Simulation summary

- A15 V3Pd in Pm-3n, (221) surface: r2SCAN meta-GGA surface energy per unit area 2.59 J m-2
- MoN2Zn in P6_3mc, no. 186, (10-15) slab: r²SCAN+rVV10 surface energy per unit area 2.52 J m-2
- CsCrVCl6 in P312, (11-20) surface, 9.3 Å film: PET-OMat-S (machine-learned potential) surface energy per unit area 0.20 J m-2
- MnPTa in Pnma, no. 62, (112) slab, top layer MnP2, then Ta: r2SCAN meta-GGA surface energy per unit area 1.90 J m-2
- MgZn2O3 in Imm2, (100) surface: r2SCAN meta-GGA surface energy per unit area 1.28 J m-2
- Fr5Br2I3 in C2/m, (110) surface, 10.1 Å film: r²SCAN+D3(BJ)-ATM surface energy per unit area 0.24 J m-2
- Pd40Sc7SiSn8 in I4/mmm, no. 139, (001) slab: r2SCAN meta-GGA surface energy per unit area 1.44 J m-2
- Ag2SnY2 in P4/mbm, no. 127, (100) slab, 3.8 Å thick layer: HSE06 hybrid DFT (remark: doubtful: it includes the strain energy of another functional's geometry) surface energy per unit area 0.98 J m-2